Simulation summary

Crystal & Space group & Method & Shear modulus [GPa] & Tensile modulus [GPa] \\
\hline
LaCuO$_3$ & No. 12 & r2SCAN+U & 51 & 133 \\